Computed values

We ran DFT-r2SCAN on GaSi3C3N (Pm) and found that its highest phonon frequency ω_max is 972 1/cm, its highest Γ-point LO phonon wavenumber is 972 1/cm, its centroid of the phonon DOS is 559 1/cm, its θD (from mean phonon frequency) is 1072 K, its largest gap in the vibrational density of states (VDOS) is 7 1/cm and its zero-point vibrational energy (ZPVE) is 103.9 meV atom⁻¹.
We ran DFT-r2SCAN on Sr2PtO8H8 (P21/c, No. 14) and found that its highest phonon frequency ω_max is 3762 1/cm, its centroid of the phonon DOS is 900 1/cm, its θD (from mean phonon frequency) is 1726 K, its largest gap in the vibrational density of states (VDOS) is 1674 1/cm, its zero-point vibrational energy (ZPVE) is 167.3 meV atom⁻¹ and its specific heat capacity at constant volume cV (T = 298 K) is 0.535 kJ/(kg K).
When V2MnTeO7 (P-1, No. 2) is calculated with r2SCAN+U, the highest phonon frequency ω_max is 933 1/cm, the highest Γ-point LO phonon wavenumber is 933 1/cm, the centroid of the phonon DOS is 376 1/cm, the θD (from mean phonon frequency) is 722 K, the largest gap in the vibrational density of states (VDOS) is 44 1/cm and the zero-point vibrational energy (ZPVE) is 70.0 meV atom⁻¹.
When MnAs2O6 (P-31m, No. 162) is calculated with r2SCAN+U, the highest phonon frequency ω_max is 776 1/cm, the centroid of the phonon DOS is 434 1/cm, the θD (from mean phonon frequency) is 834 K, the largest gap in the vibrational density of states (VDOS) is 0 1/cm, the zero-point vibrational energy (ZPVE) is 80.8 meV atom⁻¹ and the specific heat capacity at constant volume cV (T = 298 K) is 0.514 kJ/(kg K).
When La2P3N7 (C2/c, No. 15) is calculated with DFT-r2SCAN, the highest phonon frequency ω_max is 1164 1/cm, the highest Γ-point LO phonon wavenumber is 1164 1/cm, the centroid of the phonon DOS is 518 1/cm, the θD (from mean phonon frequency) is 993 K, the largest gap in the vibrational density of states (VDOS) is 44 1/cm and the zero-point vibrational energy (ZPVE) is 96.3 meV atom⁻¹.
We ran DFT-r2SCAN on SrCu3Ti4O12 (Im-3) and found that its highest phonon frequency ω_max is 746 1/cm, its centroid of the phonon DOS is 351 1/cm, its θD (from mean phonon frequency) is 674 K, its largest gap in the vibrational density of states (VDOS) is 101 1/cm, its zero-point vibrational energy (ZPVE) is 65.3 meV atom⁻¹ and its specific heat capacity at constant volume cV (T = 298 K) is 0.585 kJ/(kg K).
When half-Heusler ZrNiGe (F-43m) is calculated with DFT-r2SCAN, the highest phonon frequency ω_max is 279 1/cm, the highest Γ-point LO phonon wavenumber is 279 1/cm, the centroid of the phonon DOS is 195 1/cm, the θD (from mean phonon frequency) is 374 K, the largest gap in the vibrational density of states (VDOS) is 0 1/cm and the zero-point vibrational energy (ZPVE) is 36.2 meV atom⁻¹.
When Hf5Ga2N3 (R-3m, No. 166) is calculated with DFT-r2SCAN, the highest phonon frequency ω_max is 557 1/cm, the centroid of the phonon DOS is 251 1/cm, the θD (from mean phonon frequency) is 482 K, the largest gap in the vibrational density of states (VDOS) is 228 1/cm, the zero-point vibrational energy (ZPVE) is 46.7 meV atom⁻¹ and the specific heat capacity at constant volume cV (T = 298 K) is 0.199 kJ/(kg K).
When CaAgK2Br5 (Cmc21, No. 36) is calculated with r2SCAN+rVV10, the highest phonon frequency ω_max is 234 1/cm, the highest Γ-point LO phonon wavenumber is 234 1/cm, the centroid of the phonon DOS is 101 1/cm, the θD (from mean phonon frequency) is 193 K, the largest gap in the vibrational density of states (VDOS) is 7 1/cm and the zero-point vibrational energy (ZPVE) is 18.8 meV atom⁻¹.
When Al2GaTe3 (C2/m, No. 12) is calculated with r2SCAN+rVV10, the highest phonon frequency ω_max is 422 1/cm, the centroid of the phonon DOS is 168 1/cm, the θD (from mean phonon frequency) is 322 K, the largest gap in the vibrational density of states (VDOS) is 40 1/cm, the zero-point vibrational energy (ZPVE) is 31.3 meV atom⁻¹ and the specific heat capacity at constant volume cV (T = 298 K) is 0.275 kJ/(kg K).
When Mg2RhIrO6 (R3) is calculated with DFT-r2SCAN (remark: may be too low, without LO-TO splitting), the highest phonon frequency ω_max is 635 1/cm.
We ran r2SCAN+rVV10 on C6H4Cl2N2NiO (P2/c) and found that its highest phonon frequency ω_max is 3227 1/cm, its centroid of the phonon DOS is 901 1/cm, its θD (from mean phonon frequency) is 1729 K, its largest gap in the vibrational density of states (VDOS) is 1535 1/cm, its zero-point vibrational energy (ZPVE) is 167.6 meV atom⁻¹ and its specific heat capacity at constant volume cV (T = 298 K) is 0.755 kJ/(kg K).
When MgCl2·H2O (Pnma, No. 62) is calculated with r2SCAN+rVV10, the highest phonon frequency ω_max is 3668 1/cm, the highest Γ-point LO phonon wavenumber is 3668 1/cm, the centroid of the phonon DOS is 704 1/cm, the θD (from mean phonon frequency) is 1351 K, the largest gap in the vibrational density of states (VDOS) is 1929 1/cm and the zero-point vibrational energy (ZPVE) is 131.0 meV atom⁻¹.
We ran DFT-r2SCAN on IrRu7O16 (Immm, No. 71) (remark: may be too low, without LO-TO splitting) and found that its highest phonon frequency ω_max is 720 1/cm.
We ran DFT-r2SCAN on SnGeO3 (C2/c, No. 15) and found that its highest phonon frequency ω_max is 954 1/cm, its highest Γ-point LO phonon wavenumber is 954 1/cm, its centroid of the phonon DOS is 336 1/cm, its θD (from mean phonon frequency) is 645 K, its largest gap in the vibrational density of states (VDOS) is 233 1/cm and its zero-point vibrational energy (ZPVE) is 62.5 meV atom⁻¹.
We ran DFT-r2SCAN on Sr2SnO9P2 (C2/c, No. 15) and found that its highest phonon frequency ω_max is 1177 1/cm, its highest Γ-point LO phonon wavenumber is 1177 1/cm, its centroid of the phonon DOS is 443 1/cm, its θD (from mean phonon frequency) is 850 K, its largest gap in the vibrational density of states (VDOS) is 108 1/cm and its zero-point vibrational energy (ZPVE) is 82.4 meV atom⁻¹.
We ran DFT-r2SCAN on AlIrMnTa (F-43m, No. 216) and found that its highest phonon frequency ω_max is 369 1/cm, its highest Γ-point LO phonon wavenumber is 362 1/cm, its centroid of the phonon DOS is 219 1/cm, its θD (from mean phonon frequency) is 419 K, its largest gap in the vibrational density of states (VDOS) is 38 1/cm and its zero-point vibrational energy (ZPVE) is 40.6 meV atom⁻¹.
We ran r2SCAN+rVV10 on Rb6I5 (C2/m, No. 12) (remark: may be too low, without LO-TO splitting) and found that its highest phonon frequency ω_max is 94 1/cm.
When NbPrNaKO5 (P4/nmm, No. 129) is calculated with DFT-r2SCAN, the highest phonon frequency ω_max is 853 1/cm, the highest Γ-point LO phonon wavenumber is 853 1/cm, the centroid of the phonon DOS is 307 1/cm, the θD (from mean phonon frequency) is 590 K, the largest gap in the vibrational density of states (VDOS) is 60 1/cm and the zero-point vibrational energy (ZPVE) is 57.2 meV atom⁻¹.
When Ra2ScO3F (I4mm) is calculated with DFT-r2SCAN, the highest phonon frequency ω_max is 645 1/cm, the highest Γ-point LO phonon wavenumber is 583 1/cm, the centroid of the phonon DOS is 238 1/cm, the θD (from mean phonon frequency) is 456 K, the largest gap in the vibrational density of states (VDOS) is 61 1/cm and the zero-point vibrational energy (ZPVE) is 44.2 meV atom⁻¹.
When pyrite-type platinic oxide is calculated with DFT-r2SCAN (remark: has imaginary modes; may be too low, without LO-TO splitting), the highest phonon frequency ω_max is 718 1/cm.
When ErNaCs2Cl6 (Fm-3m, No. 225) is calculated with r2SCAN+rVV10, the highest phonon frequency ω_max is 307 1/cm, the centroid of the phonon DOS is 125 1/cm, the θD (from mean phonon frequency) is 239 K, the largest gap in the vibrational density of states (VDOS) is 50 1/cm, the zero-point vibrational energy (ZPVE) is 23.2 meV atom⁻¹ and the specific heat capacity at constant volume cV (T = 298 K) is 0.358 kJ/(kg K).
When BiYO4 (P2/c, No. 13) is calculated with DFT-r2SCAN, the highest phonon frequency ω_max is 662 1/cm, the highest Γ-point LO phonon wavenumber is 644 1/cm, the centroid of the phonon DOS is 326 1/cm, the θD (from mean phonon frequency) is 625 K, the largest gap in the vibrational density of states (VDOS) is 0 1/cm and the zero-point vibrational energy (ZPVE) is 60.6 meV atom⁻¹.
We ran DFT-r2SCAN on Mg6MnSe8 (Fm-3m) (remark: may be too low, without LO-TO splitting) and found that its highest phonon frequency ω_max is 337 1/cm.
We ran r2SCAN+rVV10 on MnAg4Te4 (I-42m, No. 121) and found that its highest phonon frequency ω_max is 173 1/cm, its centroid of the phonon DOS is 99 1/cm, its θD (from mean phonon frequency) is 189 K, its largest gap in the vibrational density of states (VDOS) is 10 1/cm, its zero-point vibrational energy (ZPVE) is 18.4 meV atom⁻¹ and its specific heat capacity at constant volume cV (T = 298 K) is 0.220 kJ/(kg K).
When AgCu3 (P4/nmm, No. 129) is calculated with DFT-r2SCAN, the highest phonon frequency ω_max is 245 1/cm.
When HfBi3K3Se8 (R-3m, No. 166) is calculated with r2SCAN+rVV10, the highest phonon frequency ω_max is 204 1/cm, the highest Γ-point LO phonon wavenumber is 204 1/cm, the centroid of the phonon DOS is 113 1/cm, the θD (from mean phonon frequency) is 217 K, the largest gap in the vibrational density of states (VDOS) is 0 1/cm and the zero-point vibrational energy (ZPVE) is 21.0 meV atom⁻¹.
When ZnIn2Se3S (P1) is calculated with r2SCAN+rVV10, the highest phonon frequency ω_max is 327 1/cm, the highest Γ-point LO phonon wavenumber is 327 1/cm, the centroid of the phonon DOS is 156 1/cm, the θD (from mean phonon frequency) is 299 K, the largest gap in the vibrational density of states (VDOS) is 48 1/cm and the zero-point vibrational energy (ZPVE) is 29.0 meV atom⁻¹.
We ran r2SCAN+rVV10 on stannous iodide (SnI2) (C2/m, No. 12) and found that its highest phonon frequency ω_max is 145 1/cm, its highest Γ-point LO phonon wavenumber is 142 1/cm, its centroid of the phonon DOS is 70 1/cm, its θD (from mean phonon frequency) is 135 K, its largest gap in the vibrational density of states (VDOS) is 0 1/cm and its zero-point vibrational energy (ZPVE) is 13.1 meV atom⁻¹.
We ran r2SCAN+rVV10 on K2Te (Fm-3m) and found that its highest phonon frequency ω_max is 144 1/cm, its highest Γ-point LO phonon wavenumber is 144 1/cm, its centroid of the phonon DOS is 92 1/cm, its θD (from mean phonon frequency) is 177 K, its largest gap in the vibrational density of states (VDOS) is 0 1/cm and its zero-point vibrational energy (ZPVE) is 17.2 meV atom⁻¹.
We ran r2SCAN+rVV10 on CuK2As (Cmcm, No. 63) and found that its highest phonon frequency ω_max is 292 1/cm, its highest Γ-point LO phonon wavenumber is 292 1/cm, its centroid of the phonon DOS is 120 1/cm, its θD (from mean phonon frequency) is 231 K, its largest gap in the vibrational density of states (VDOS) is 53 1/cm and its zero-point vibrational energy (ZPVE) is 22.4 meV atom⁻¹.
When Cr2Ba3SbO9 (Ama2, No. 40) is calculated with r2SCAN+U (remark: has imaginary modes; may be too low, without LO-TO splitting), the highest phonon frequency ω_max is 762 1/cm.